DFT results

With scattering in proportion to the density of states in r2SCAN with spin-orbit coupling, we obtain for α-PdCl2 (temperature: 600, doping: 21) a thermopower at 600 K for electron doping of 10²¹ cm⁻³ in the DOS scattering model of -72 uV/K and a Seebeck coefficient at 600 K and a hole concentration of 10²¹ cm⁻³ with a scattering rate proportional to the density of states of 168 uV/K.